First-principles data

Cs2PtHg in Fm-3m by r²SCAN -> calculated density 7.38 g/cm^3, ΔE vs. competing phases 193 meV atom⁻¹, crystal binding energy relative to isolated atoms 1.94 eV atom⁻¹
monoclinic Ag3 Cs1 Se2 in C2/m, no. 12 by r2SCAN+rVV10 -> calculated density 6.61 g/cm^3, crystal binding energy relative to isolated atoms 3.11 eV atom⁻¹
orthorhombic Hf2 In1 Zr2 in Cmmm, no. 65 by r²SCAN -> calculated density 9.80 g/cm^3, ΔE vs. competing phases 3 meV atom⁻¹, crystal binding energy relative to isolated atoms 5.50 eV atom⁻¹, density of states at the Fermi level 0.76 per eV per atom
triclinic C1 Cl2 O1 Pt1 in P-1, no. 2 by r2SCAN+rVV10 -> calculated density 4.66 g/cm^3, crystal binding energy relative to isolated atoms 4.57 eV atom⁻¹
orthorhombic Mg1 Si1 Sr1 in Pnma, no. 62 by LAK -> calculated density 3.06 g/cm^3
hexagonal Ca1 Ge2 Pt3 in P6/mmm, no. 191 by r²SCAN -> calculated density 11.80 g/cm^3, crystal binding energy relative to isolated atoms 5.18 eV atom⁻¹, density of states at the Fermi level 0.61 per eV per atom
tetragonal Fe1 K2 O4 V1 in I-4, no. 82 by r2SCAN+U -> calculated density 3.29 g/cm^3, ΔE vs. competing phases 134 meV atom⁻¹
Mn2Pt8Si3 in I4/mmm by r²SCAN -> calculated density 14.71 g/cm^3, ΔE vs. competing phases 13 meV atom⁻¹, crystal binding energy relative to isolated atoms 5.82 eV atom⁻¹, density of states at the Fermi level 0.23 per eV per atom